First-principles data

monoclinic Mg(ClO3)2·2H2O [P2_1/c, monoclinic] by r²SCAN+rVV10 → volume of the unit cell (Z = 2) 321.6 Å³, volume per atom 10.72 Å³
monazite-type strontium chromate by LAK → volume of the unit cell 347.8 Å³, number of formula units Z 4, volume per atom 14.49 Å³
BiGeTe3 [P21/m] by r²SCAN+rVV10 → volume of the unit cell 315.9 Å³, number of atoms in the cell 10, volume per atom 31.59 Å³
orthorhombic CuK2NbS4 [Fddd, orthorhombic] by HSEsol → volume of the unit cell 1652 Å³, number of formula units Z 8, volume per atom 25.81 Å³
monoclinic Au3Cu3Ni2 [P2/m, monoclinic] by PET-OMat-S (machine-learned potential) → volume of the unit cell 111.0 Å³, number of atoms in the cell 8
trigonal AgAuIn2Ni [P3m1, trigonal] by PBEsol → volume of the unit cell 92.84 Å³, number of atoms in the cell 5
rhombohedral CsHf8N16Zr4 [R-3m, rhombohedral] by r2SCAN → volume of the unit cell (hexagonal axes, Z = 3) 1429 Å³
NaInSe2 [R-3m] by MACE-MPA-0 (machine-learned potential) → volume of the unit cell (hexagonal axes) 295.9 Å³, number of formula units Z 3
SnC [R3m] by PET-MAD-S 1.6 (machine-learned potential) → volume of the unit cell (hexagonal axes, Z = 24) 772.2 Å³
cubic indium arsenide [F-43m, cubic] by PBE → volume of the unit cell (Z = 4) 237.0 Å³, volume per atom 29.62 Å³
orthorhombic AsIn3Sb2 [Imm2, orthorhombic] by PBEsol → volume of the unit cell 388.5 Å³, number of atoms in the cell 12
tetragonal PaSbZr [I4/mmm, tetragonal] by r²SCAN+rVV10 → volume of the unit cell 299.0 Å³, number of atoms in the cell 12
Hf3ZrO8 [P-42m] by PET-OMAD-S (machine-learned potential) → volume of the unit cell 131.1 Å³, number of formula units Z 1
trigonal HfN3Zr2 [P-3m1, trigonal] by MACE-MPA-0 (machine-learned potential) → volume of the unit cell 72.30 Å³, number of formula units Z 1
orthorhombic Pd5Re3 [Cmmm, orthorhombic] by r2SCAN → volume of the unit cell (16 atoms) 234.9 Å³
tetragonal TiZn2 [I4/mmm, tetragonal] by PBEsol → volume of the unit cell 86.50 Å³, number of atoms in the cell 6, volume per atom 14.42 Å³
BeTe [F-43m] by PET-OMAD-S (machine-learned potential) → volume of the unit cell 177.1 Å³, number of atoms in the cell 8
tetragonal In2MoO6 [P4_2/mnm, tetragonal] by r²SCAN+rVV10 → volume of the unit cell (Z = 2) 219.6 Å³
tetragonal Al2CaTe4 [I422, tetragonal] by LDA → volume of the unit cell (Z = 2) 409.4 Å³
orthorhombic CoSnSr [Pnma, orthorhombic] by PBE → volume of the unit cell 276.8 Å³, number of formula units Z 4
monoclinic GaIrLa2O6 [P2_1/c, monoclinic] by r2SCAN → volume of the unit cell 246.2 Å³, number of atoms in the cell 20
orthorhombic GaS2ScSe [Pmn2_1, orthorhombic] by r2SCAN → volume of the unit cell (10 atoms) 225.6 Å³
Sn7ZnO8 [Cm] by SevenNet-0+D3(BJ) (machine-learned potential) → volume of the unit cell (32 atoms) 539.2 Å³
hexagonal cesium graphite (CsC8) [P6/mmm, hexagonal] by PET-OMat-S (machine-learned potential) → volume of the unit cell (9 atoms) 133.3 Å³, volume per atom 14.81 Å³